DFT results

Within r2SCAN, the Ti-Ta-Nb compound TiTa2Nb in F-43m, cubic is found to have a cell volume of 285.8 Å³ and a number of atoms in the cell of 16.

Within r2SCAN+U, SrCuNi2F8 in Cmmm is found to have a cell volume (Z = 2) of 315.4 Å³.

Na2ScAsS4 in P2/m, monoclinic was studied in r2SCAN+D3(BJ)-ATM, where its cell volume equals 158.2 Å³ and its number of formula units Z equals 1.

Li5ScO4 (lithium scandium oxide) in P2/m, monoclinic was studied in r2SCAN, where its cell volume equals 87.40 Å³ and its number of formula units Z equals 1.

tetragonal CaTiO3 in I4/mcm was studied in r2SCAN, where its cell volume equals 223.6 Å³ and its number of formula units Z equals 4.

Within BEEF-vdW, Mo2NbVSe8 (molybdenum niobium vanadium selenide) in Pmm2, orthorhombic is found to have a cell volume (Z = 1) of 267.1 Å³.

Within r2SCAN+rVV10, AuTlI2Br2 in C2/c, monoclinic is found to have a cell volume of 857.3 Å³ and a number of formula units Z of 4.

Within r2SCAN, Cs3AgSn4 in Imm2 is found to have a cell volume (Z = 2) of 719.5 Å³ and a volume per atom of 44.97 Å³.

Within SevenNet-0 (machine-learned potential), the V-Pd-Al compound VPd2Al in Fm-3m, cubic (remark: not the ground state) is found to have a cell volume (Z = 4) of 238.6 Å³ and a volume per atom of 14.91 Å³.

Within r2SCAN, CoO2 (cobalt oxide) in Pnnm, orthorhombic is found to have a cell volume (Z = 2) of 50.64 Å³ and a volume per atom of 8.440 Å³.

Within r2SCAN, ThTe (thorium telluride) in P6_3/mmc, hexagonal is found to have a cell volume of 124.9 Å³, a number of formula units Z of 2 and a volume per atom of 31.23 Å³.

Al4P3Sb in Amm2, orthorhombic was studied in LDA, where its cell volume equals 350.7 Å³ and its number of formula units Z equals 2.

Within PBEsol, Au3In in P-3m1 is found to have a cell volume of 73.98 Å³, a number of atoms in the cell of 4 and a volume per atom of 18.49 Å³.

layered perovskite Sr2Nb2O7 in Cmc2_1, orthorhombic was studied in r2SCAN+rVV10, where its cell volume (44 atoms) equals 602.2 Å³ and its volume per atom equals 13.69 Å³.

In3GaSb4 (indium gallium antimonide) in I-42m, tetragonal was studied in r2SCAN, where its cell volume equals 537.0 Å³ and its number of formula units Z equals 2.

ordered Ba0.75Sr0.25O in Pm-3m, cubic was studied in PBE, where its cell volume (8 atoms) equals 166.8 Å³.

Within HSE06+D3, BiCuF8 in C2/m is found to have a cell volume (Z = 2) of 274.0 Å³.

Within vdW-DF-cx, BiTeF in P3m1 is found to have a cell volume of 74.03 Å³, a number of formula units Z of 1 and a volume per atom of 24.68 Å³.

ordered Mg0.6Cd0.4O in R-3m, rhombohedral was studied in r2SCAN, where its cell volume (hexagonal axes) equals 322.2 Å³, its number of atoms in the cell equals 30 and its volume per atom equals 10.74 Å³.

Within BEEF-vdW, the W-Ru-Ni compound W2RuNi in P4/mmm, tetragonal is found to have a cell volume (4 atoms) of 57.12 Å³.

Within r2SCAN, ordered Ti0.75Zr0.25C in Cmmm, orthorhombic is found to have a cell volume of 175.0 Å³, a number of atoms in the cell of 16 and a volume per atom of 10.94 Å³.

Ca4Au3Sb (calcium gold antimonide) in I4/mmm, tetragonal was studied in HSE06, where its cell volume equals 405.0 Å³, its number of atoms in the cell equals 16 and its volume per atom equals 25.31 Å³.

the Zr-Ag-Zn compound ZrAgZn6 in P4/mmm, tetragonal was studied in r2SCAN, where its cell volume equals 124.7 Å³ and its number of atoms in the cell equals 8.

Within PET-OMAD-S (machine-learned potential), double perovskite Sr2ScSbO6 in P2_1/c, monoclinic is found to have a cell volume of 259.0 Å³ and a number of formula units Z of 2.

the Lu-Pd-In compound LuPd4In in F-43m, cubic was studied in HSE06, where its cell volume (Z = 4) equals 425.9 Å³ and its volume per atom equals 17.75 Å³.

ordered Rb0.5K0.5TlCl2 in P2/m, monoclinic was studied in HSE06, where its cell volume equals 276.6 Å³, its number of atoms in the cell equals 8 and its volume per atom equals 34.58 Å³.

Within SCAN, the Ir-Sn compound IrSn2 in Fm-3m, cubic is found to have a cell volume of 252.2 Å³ and a number of formula units Z of 4.

Within LDA, CuTlO2 (copper thallium oxide) in R-3m, rhombohedral is found to have a cell volume (hexagonal axes) of 181.5 Å³ and a number of atoms in the cell of 12.

ordered Sn0.25Ge0.125Si0.625 in Cmm2, orthorhombic was studied in r2SCAN, where its cell volume equals 379.9 Å³ and its number of atoms in the cell equals 16.

ordered TaAs0.5P0.5 in Pc, monoclinic was studied in PET-OMAD-S (machine-learned potential), where its cell volume (8 atoms) equals 130.1 Å³ and its volume per atom equals 16.27 Å³.

Cr2Si (chromium silicide) in I4/mmm, tetragonal was studied in r2SCAN, where its cell volume equals 70.26 Å³ and its number of atoms in the cell equals 6.

the Nb-Cr-Ga compound Nb18CrGa11 in C2, monoclinic was studied in PBEsol, where its cell volume equals 983.4 Å³ and its number of formula units Z equals 2.